{"formula": "TaN(10-10) [P-62m]/La2O3(0001) [P-3m1] stack", "xc": "r2SCAN+rVV10", "minimum distance across the interface d_min [Å]": 1.92, "interface dipole (ID) [eV]": 1.16}
{"formula": "GeO2(10-11) [P3121]/ZrGeO4(001) [I41/a] stack", "xc": "r2SCAN+rVV10", "minimum distance across the interface d_min [Å]": 1.83}
{"formula": "K(100) [Im-3m]/PbS(100) [Fm-3m] stack", "xc": "r2SCAN+rVV10", "minimum distance across the interface d_min [Å]": 3.06}
{"formula": "Fd-3m LiGa(111) on Fm-3m K2O(111)", "xc": "r2SCAN+rVV10", "minimum distance across the interface d_min [Å]": 1.86, "interface dipole (ID) [eV]": 2.75}
{"formula": "Fm-3m TiC(100) on I4/mmm Sr4As2O(001)", "xc": "r2SCAN+rVV10", "minimum distance across the interface d_min [Å]": 2.85, "interface dipole (ID) [eV]": 1.22}
{"formula": "F-43m AlSb(110) on P3221 SiO2(10-11), fit 2", "xc": "r2SCAN+rVV10", "minimum distance across the interface d_min [Å]": 1.70}
{"formula": "Pm-3m PrCd(110) on I4/mmm Bi2O2Se(103)", "xc": "r2SCAN+rVV10", "minimum distance across the interface d_min [Å]": 2.30}
{"formula": "SrSn(010) [Cmcm]/CdSe(10-10) [P63mc] stack", "xc": "r2SCAN+rVV10", "minimum distance across the interface d_min [Å]": 2.82, "interface dipole (ID) [eV]": -2.30}
{"formula": "Co2Si(001) [Pnma]/HfS2(0001) [P-3m1] stack", "xc": "r2SCAN+rVV10", "minimum distance across the interface d_min [Å]": 2.19, "interface dipole (ID) [eV]": -0.44}
{"formula": "VRh3(100) [Pm-3m]/AlAs(100) [F-43m] stack", "xc": "r2SCAN+rVV10", "minimum distance across the interface d_min [Å]": 2.47, "interface dipole (ID) [eV]": -0.96}
{"formula": "V6Si5(110) [Ibam]/Ca2Ge(100) [Pnma] stack, coincidence cell 2", "xc": "r2SCAN+rVV10", "minimum distance across the interface d_min [Å]": 2.35, "interface dipole (ID) [eV]": 2.95}
{"formula": "Co2Si(100) [Pnma]/BN(110) [F-43m] stack, coincidence cell 2", "xc": "r2SCAN+rVV10", "minimum distance across the interface d_min [Å]": 1.92, "interface dipole (ID) [eV]": -1.21}
{"formula": "BaO2(001) [I4/mmm]/AlP(100) [F-43m] stack", "xc": "r2SCAN+rVV10", "minimum distance across the interface d_min [Å]": 1.58, "interface dipole (ID) [eV]": -3.54}
{"formula": "Cu3VSe4(100) [P-43m]/BeSe(100) [F-43m] stack", "xc": "r2SCAN+rVV10", "minimum distance across the interface d_min [Å]": 2.27}
{"formula": "Fm-3m Au(110) on I4/mmm Nd2O2Te(103)", "xc": "r2SCAN+rVV10", "minimum distance across the interface d_min [Å]": 2.36, "interface dipole (ID) [eV]": 1.70}
{"formula": "Fd-3m SrPd2(110) on Cmcm Sr2Ta2O7(010)", "xc": "r2SCAN+rVV10", "minimum distance across the interface d_min [Å]": 2.57, "interface dipole (ID) [eV]": -0.29}